formula, theory, holes' conductivity mass on HSE06's bands [mₑ]
zinc blende CuI, "a thermal average over PBEsol's bands (fitted to HSE06's, with spin-orbit coupling)", 0.649